First-principles data

Zr4Ti2TaBi [Amm2] was studied in r²SCAN+SOC, where its unit-cell volume equals 338.0 Å³ and its number of atoms in the cell equals 16.
Within HISS+SOC, ZrTa3C4 [Pm-3m] is found to have a unit-cell volume of 90.38 Å³, a number of formula units Z of 1 and a volume per atom of 11.30 Å³.
Within DFT (PBEsol), RuCo3Ni2 [Amm2] is found to have a unit-cell volume of 131.1 Å³, a number of formula units Z of 2 and a volume per atom of 10.93 Å³.
Within HSE06 hybrid DFT, Au2Cu3 [I4/mmm] is found to have a unit-cell volume of 142.4 Å³ and a number of atoms in the cell of 10.
iron(III) niobate [P21212] was studied in r²SCAN+rVV10, where its unit-cell volume (12 atoms) equals 130.2 Å³.
Within r²SCAN+D4, BiPO4 [P21/m] is found to have a unit-cell volume of 160.2 Å³ and a number of formula units Z of 2.
LaScAl2O6 [Imm2] was studied in r2SCAN meta-GGA, where its unit-cell volume (20 atoms) equals 205.4 Å³.
Cu2HgGeSeS3 [Cm] was studied in r2SCAN meta-GGA, where its unit-cell volume (16 atoms) equals 330.9 Å³ and its volume per atom equals 20.68 Å³.
Within r²SCANh, SrCu2Si2 [I4/mmm] is found to have a unit-cell volume of 172.6 Å³ and a number of formula units Z of 2.
Within CHGNet 0.3.0 (machine-learned potential), CrFe3O6 [R3] is found to have a unit-cell volume (hexagonal axes, 30 atoms) of 315.9 Å³.
Nb3C2 [R-3c] was studied in r2SCAN meta-GGA, where its unit-cell volume (hexagonal axes) equals 390.4 Å³ and its number of atoms in the cell equals 30.
Within r2SCAN meta-GGA, ZnIn2Se4 [I-4] is found to have a unit-cell volume of 384.6 Å³ and a number of formula units Z of 2.
Within MACE-MPA-0 (machine-learned potential), LaGa6 [Pm-3m] is found to have a unit-cell volume of 206.8 Å³ and a number of formula units Z of 1.
Within r2SCAN meta-GGA, ZrTi3N4 [Cmmm] is found to have a unit-cell volume of 162.7 Å³ and a number of formula units Z of 2.
Au8Zn2Ga [C2/m] was studied in r2SCAN meta-GGA, where its unit-cell volume equals 374.0 Å³ and its number of formula units Z equals 2.
copper was studied in DFT (PBEsol), where its unit-cell volume equals 45.36 Å³ and its number of atoms in the cell equals 4.
RbK3Zn2As2H2 [Pm] was studied in r2SCAN meta-GGA, where its unit-cell volume (10 atoms) equals 264.1 Å³ and its volume per atom equals 26.41 Å³.
Within r2SCAN meta-GGA, Fe2Ni3Cu [Cmmm] is found to have a unit-cell volume (12 atoms) of 133.4 Å³ and a volume per atom of 11.12 Å³.
Within DFT (PBE), ordered Hf0.5Zr0.5O2 [I41md] is found to have a unit-cell volume (24 atoms) of 305.9 Å³.
Within MS1, TiSi2C3 [P3m1] is found to have a unit-cell volume (6 atoms) of 67.97 Å³.
Within r²SCAN+rVV10, TlAuCl3 [C2/m] is found to have a unit-cell volume (Z = 4) of 543.8 Å³ and a volume per atom of 27.19 Å³.
Within revTPSS, Ce3BiO4 [P4/mmm] is found to have a unit-cell volume (8 atoms) of 145.7 Å³ and a volume per atom of 18.21 Å³.
Within rev-vdW-DF2, ordered W0.75Mo0.25Se2 [P-6m2] is found to have a unit-cell volume of 247.0 Å³ and a number of atoms in the cell of 12.
Nb4TiC3 [P63/mmc] was studied in MACE-MPA-0 (machine-learned potential), where its unit-cell volume (Z = 2) equals 212.1 Å³ and its volume per atom equals 13.25 Å³.